Calculated properties

| Formula | Space group | Theory | Remark | Result |
|---|---|---|---|---|
| K3 Se8 U3 V1 | R-3m | r2SCAN+rVV10 | - | total spin moment per formula unit 10.00 μB |
| YAl(BO3)2 | R-3 | r²SCAN | - | magnetic moment per formula unit 0.00 μB |
| Cu4 Te1 | P-3 | r²SCAN | - | net magnetic moment 0.00 μB per formula unit |
| Hf2Nb2CrN5 | I4/mmm | PBE | another spin order may be lower | total spin moment 2.23 μB/formula unit |
| Al1 Co1 Ir1 Mn1 | P4/nmm | r²SCAN | another spin order may be lower | net magnetic moment 4.71 μB/formula unit |
| Li1 Na2 Si3 | C2/c | r²SCAN | - | total spin moment per formula unit 0.00 μB |
| Ag1 K1 Pu1 S3 | Cmcm | r2SCAN+rVV10 | - | magnetic moment 0.00 μB/formula unit |
| Co4 Ni3 Ru1 | P4/mmm | SOGGA | another spin order may be lower | total spin moment 7.44 μB/formula unit |